Computed values

rhombohedral BaMg2(PO4)2 (space group R-3, rhombohedral) / DFT-r2SCAN / modulus of rigidity (G): 55.7 GPa / Young's modulus E: 135 GPa / Poisson coefficient: 0.21 / theoretical density: 3.97 g/cc / hydrostatic bulk modulus: 65.5 GPa / universal anisotropy: 1.1
FeTi6SbO16 (space group C2/m) / DFT-r2SCAN / modulus of rigidity (G): 115 GPa / Young's modulus E: 295 GPa